When Pt$_{3}$In$_{8}$Ga in Pm-3m, No. 221 is calculated with r2SCAN, the bulk modulus B is 89 GPa.
When NbMnRhGa in F-43m, No. 216 is calculated with r2SCAN, the Néel point is 426 K, the T$_{MF}$ is 613 K, the Weiss constant θ is -510 K, the magnon bandwidth is 147 meV, the highest magnon speed is 56 km/s and the lowest spin-wave speed c$_{min}$ is 43 km/s.
We ran PBEsol+DMFT on TiSiC$_{2}$ in P-4m2, No. 115 (+1% uniaxial deformation along [001]) and found that its largest paramagnetic-state d-shell local moment at long times is 0.000 μ_B and its maximum equal-time d-shell moment is 1.461 μ_B.
When MgAg$_{4}$Ga$_{3}$ in C2/m, No. 12 is calculated with r2SCAN, the ħω_p is 7.03 eV, the Fermi velocity v$_{F}$ (rms) is 10.5 ×10⁵ m/s, the product of electrical resistivity ρ and carrier mean free path λ is 11.0 ×10⁻¹⁶ Ω m², the smallest intraband plasma frequency is 6.39 eV, the largest principal value of ω$_{p}$ is 7.50 eV and the product of resistivity and electron mean free path along the most favourable axis is 9.44 ×10⁻¹⁶ Ω m².